Calculated properties

## rhombohedral Li3BaFeN3 in R-3, #148
DFT-r2SCAN results
unit cell volume (hexagonal axes): 621.1 Å³
number of atoms in the cell: 48

## tetragonal Cd2TeS in P-4m2, #115
SCAN+rVV10 results
volume of the conventional unit cell: 117.9 Å³
number of formula units Z: 1

## Bi3SbS3Te3 in Cm
PET-OMat-S (machine-learned potential) results
unit-cell volume (20 atoms): 677.1 Å³

## monoclinic C4H9Cl3Sn in P2_1/m, #11
r2SCAN+rVV10 results
unit-cell volume: 434.5 Å³
number of atoms in the cell: 34

## monoclinic lanthanum scandium oxide in P2_1/m, #11
DFT-HSE06 results
unit-cell volume: 158.9 Å³
number of formula units Z: 2
volume per atom: 15.89 Å³

## orthorhombic Y3RhPd2InSn2 in Amm2, #38
SevenNet-0 (machine-learned potential) results
remark: doubtful: it relaxed to a cell whose proportions differ from the given one's by over 8%
unit cell volume (Z = 2): 396.4 Å³

## trigonal YInN2 in P3m1, #156
DFT-r2SCAN results
unit cell volume (Z = 1): 61.36 Å³

## monoclinic (HNO3)2(Cl2) in P2_1/c, #14
r2SCAN+D4 results
conventional cell volume: 339.8 Å³
number of atoms in the cell: 24

## trigonal NbMo7N8 in P3m1, #156
WC results
volume of the conventional unit cell: 160.8 Å³
number of formula units Z: 1
volume per atom: 10.05 Å³

## Ga5PAs4 in I-4m2
rev-vdW-DF2 results
conventional cell volume: 463.7 Å³
number of atoms in the cell: 20

## Sn3Si5 in Amm2
DFT (LDA) results
unit cell volume: 384.8 Å³
number of formula units Z: 2
volume per atom: 24.05 Å³

## tetragonal HfMoNb in P4/nmm, #129
PET-OMAD-S (machine-learned potential) results
cell volume: 107.7 Å³
number of formula units Z: 2
volume per atom: 17.95 Å³

## PtNi3Ge2Si2 in Pm
MACE-MPA-0 (machine-learned potential) results
unit cell volume (Z = 1): 109.5 Å³

## trigonal Sn2OS3 in P-3, #147
r2SCAN+rVV10 results
volume of the unit cell: 1009 Å³
number of atoms in the cell: 48
volume per atom: 21.03 Å³

## cubic CuAg3Cl4 in P-43m, #215
PET-OMAD-S (machine-learned potential) results
unit cell volume (Z = 1): 188.2 Å³

## Ru2Cu in P63/mmc
DFT-PBEsol results
unit-cell volume (6 atoms): 77.92 Å³